Calculated properties

Crystal; Space group; Method; Result
SrSe2; C2/c, No. 15; r2SCAN+rVV10; "unit cell volume (Z = 4) 345.6 Å³; volume per atom 28.80 Å³"
ordered Sn0.375Si0.625; Amm2, No. 38; GFN1-xTB (tight binding); "unit cell volume 405.9 Å³; number of atoms in the cell 16"
MgZrTa2O8; Cm, No. 8; GGA-PBE; "unit cell volume 312.2 Å³; number of formula units Z 2"
Ba2MnSbO6; I4/mmm, No. 139; r2SCAN+U+rVV10; "unit cell volume (Z = 2) 266.4 Å³; volume per atom 13.32 Å³"
Na6OTe2; Fm-3m, No. 225; r2SCAN+D3(BJ)-ATM; "unit cell volume 865.6 Å³; number of formula units Z 4; volume per atom 24.04 Å³"
BaB4N5H; P21/c, No. 14; r2SCAN meta-GGA; unit cell volume (Z = 4) 568.5 Å³
BaB2SiS6; P1; PET-MAD-S 1.6 (machine-learned potential); "unit cell volume 193.3 Å³; number of formula units Z 1; volume per atom 19.33 Å³"
AgHg2InSe4; I-42m, No. 121; HSE06 hybrid DFT; unit cell volume (Z = 2) 461.7 Å³
Mg2BeSe3; Cc, No. 9; MACE-MPA-0 (machine-learned potential); "unit cell volume (24 atoms) 566.2 Å³; volume per atom 23.59 Å³"
Pd6In3Tl2Ga; Cmmm, No. 65; r2SCAN meta-GGA; "unit cell volume 423.1 Å³; number of atoms in the cell 24"
CrFe3O6; R3, No. 146; PET-OMat-S (machine-learned potential); "unit cell volume (hexagonal axes) 315.6 Å³; number of atoms in the cell 30; volume per atom 10.52 Å³"
Zr2Zn2Sn; I41/amd, No. 141; r2SCAN meta-GGA; unit cell volume (Z = 4) 386.6 Å³
Ba3GeSe4; Pm-3m; GGA-PBEsol; unit cell volume (8 atoms) 263.1 Å³
LuAuAl; F-43m, No. 216; GGA-PBEsol; "unit cell volume (Z = 4) 266.3 Å³; volume per atom 22.19 Å³"
YAu3; Pm-3m, No. 221; GGA-PBE; "unit cell volume (Z = 1) 82.68 Å³; volume per atom 20.67 Å³"
Zr3Ti5Si8; Pm; GGA-PBEsol; "unit cell volume 249.7 Å³; number of atoms in the cell 16; volume per atom 15.60 Å³"
Li3VS4; P-43m, No. 215; PET-OMAD-S (machine-learned potential); "unit cell volume 205.0 Å³; number of atoms in the cell 8"
Sm2Mg2NiCuBi4; Pmm2; HSE06+D3; "unit cell volume 241.8 Å³; number of formula units Z 1; volume per atom 24.18 Å³"
ZrTaC; P3m1, No. 156; WC; "unit cell volume 44.95 Å³; number of formula units Z 1; volume per atom 14.98 Å³"
Mo2VSi3; Amm2, No. 38; SevenNet-l3i5 (machine-learned potential); "unit cell volume 163.6 Å³; number of formula units Z 2; volume per atom 13.64 Å³"
Ge3Sn2SiN8; Pm; PET-OMat-S (machine-learned potential); "unit cell volume 191.9 Å³; number of formula units Z 1"
FeNiAl2; P4/mmm, No. 123; r2SCAN meta-GGA; "unit cell volume 47.04 Å³; number of atoms in the cell 4; volume per atom 11.76 Å³"
LaMn6GaSn5; R3m, No. 160; r2SCAN meta-GGA; unit cell volume (hexagonal axes, 39 atoms) 799.9 Å³
CaRuB; P4/nmm, No. 129; PET-MAD-S 1.6 (machine-learned potential); "unit cell volume (Z = 2) 122.1 Å³; volume per atom 20.35 Å³"
TaWC2; P63/mmc, No. 194; r2SCAN+rVV10; "unit cell volume 87.44 Å³; number of atoms in the cell 8"
SnO2; P42/mcm, No. 132; r2SCAN+rVV10; unit cell volume (Z = 2) 96.30 Å³
Sr4PdCu3; Pmm2, No. 25; GGA-PBEsol; unit cell volume (8 atoms) 215.5 Å³
Sc3VHf3N8; R-3m, No. 166; MACE-MPA-0 (machine-learned potential); "unit cell volume (hexagonal axes) 528.0 Å³; number of atoms in the cell 45"
YCo; Pm-3m, No. 221; r2SCAN meta-GGA; "unit cell volume 38.98 Å³; number of formula units Z 1; volume per atom 19.49 Å³"
Ruddlesden-Popper Ba2ZrO4; I4/mmm; PET-OMAD-S (machine-learned potential); "unit cell volume (Z = 2) 233.0 Å³; volume per atom 16.64 Å³"
BaHSCl; P63mc, No. 186; MS0; "unit cell volume 216.5 Å³; number of atoms in the cell 8"
Y2ScCu; Imm2, No. 44; r2SCAN meta-GGA; "unit cell volume (8 atoms) 199.2 Å³; volume per atom 24.90 Å³"